Calculated properties

compound, space group, method, cell volume [Å³], number of formula units Z, volume per atom [Å³]
Mg2Zn3Te5, I4/mmm, DFT (r2SCAN), 494.4, 2, 24.72